r²SCAN+U+rVV10 gives Ni(CH3O2N2)2·2H2O (C2/c, no. 15) a formation energy per atom of -0.78 eV/atom.
r2SCAN meta-GGA gives quadruple perovskite YCu3Fe4O12 (Im-3, no. 204) a formation energy per atom of -1.58 eV/atom.
r²SCAN+U+rVV10 gives AgV2Br8 (C2/m, no. 12) a formation energy per atom of -0.74 eV/atom.
r2SCAN meta-GGA predicts that MnCo3Pt4 (Pmma, no. 51) has a formation energy per atom of -0.26 eV/atom.
DFT-LDA predicts that Y2Sc2Ge2N (I4/mmm, no. 139) has a formation energy per atom of -1.39 eV/atom.
optB86b-vdW predicts that Mg2CoCu3 (R-3m, no. 166) has a formation energy per atom of -0.03 eV/atom.
r2SCAN meta-GGA predicts that Pt3AgZn2 (P4/mmm, no. 123) has a formation energy per atom of -0.44 eV/atom.
Measurements on CuO (monoclinic, C2/c) find a formation enthalpy of -157.3 kJ/mol, or -0.8152 eV/atom. r2SCAN meta-GGA predicts that CuO (P42/mmc, no. 131) has a formation energy per atom of -0.76 eV/atom.
r2SCAN meta-GGA predicts that CaLa3Ru (Pmmm, no. 47) has a formation energy per atom of -0.17 eV/atom.
r2SCAN meta-GGA gives Mg5ZnSe5Te (P3, no. 143) a formation energy per atom of -1.28 eV/atom.
DFT (PBEsol) predicts that Ta2ZrC3 (Immm, no. 71) has a formation energy per atom of -0.79 eV/atom.
HSE06 hybrid DFT gives CaScSeS (R3m, no. 160) (remark: doubtful: it includes the strain energy of another functional's geometry) a formation energy per atom of -2.02 eV/atom.
DFT (PBEsol) gives CaYCuSi (F-43m, no. 216) a formation energy per atom of -0.38 eV/atom.
mBEEF gives RbCaVI2Cl4 (C2) (spins ferromagnetic) (remark: doubtful: it includes the strain energy of another functional's geometry) a formation energy per atom of -1.90 eV/atom.
r2SCAN meta-GGA predicts that SrLa2CuO5 (C2/m) has a formation energy per atom of -2.89 eV/atom.
r2SCAN meta-GGA predicts that BiScSe3 (Pnma) has a formation energy per atom of -1.18 eV/atom.
MS-B86bl gives TaW2Mo3 (P4/mmm, no. 123) a formation energy per atom of -0.10 eV/atom.
r²SCAN+U predicts that KPbMoF6 (P-31c) has a formation energy per atom of -2.76 eV/atom.
r2SCAN meta-GGA gives Pt3AuSb8 (R-3, no. 148) a formation energy per atom of -0.40 eV/atom.
r²SCAN+rVV10 gives La6Ge2BiTe3 (C2/m) a formation energy per atom of -1.54 eV/atom.
r²SCAN+rVV10 gives C10H12O3N2 (P1, no. 1) a formation energy per atom of -0.15 eV/atom.
r²SCAN+rVV10 predicts that RbAgThTe3 (Cmcm, no. 63) has a formation energy per atom of -1.19 eV/atom.
r2SCAN meta-GGA gives Ca2RhH5 (I4mm, no. 107) a formation energy per atom of -0.68 eV/atom.
PET-OMAD-S (machine-learned potential) predicts that SrPb3 (R-3m, no. 166) has a formation energy per atom of -0.38 eV/atom.
r2SCAN meta-GGA predicts that Bi6TaO12 (R-3, no. 148) has a formation energy per atom of -1.58 eV/atom.
r²SCAN+rVV10 gives La2AuAlSe5 (Cmc21, no. 36) a formation energy per atom of -1.54 eV/atom.
DFT (PBEsol) gives W2Mo3N5 (P-6m2) a formation energy per atom of -0.42 eV/atom.
RPA@PBEsol gives MnFeGe2 (P4/mmm) (remark: doubtful: it includes the strain energy of another functional's geometry) a formation energy per atom of 0.09 eV/atom.
DFT (PBEsol) gives AgMn2GaTe4 (I-42m) (remark: not the ground state) a formation energy per atom of -0.06 eV/atom.
rSCAN predicts that NiAgAl2 (Fm-3m, no. 225) has a formation energy per atom of -0.25 eV/atom.
MS1 gives Cr6InP (Pm-3) a formation energy per atom of 0.27 eV/atom.
r2SCAN meta-GGA gives KCu4S3 (P4/mmm) a formation energy per atom of -0.52 eV/atom.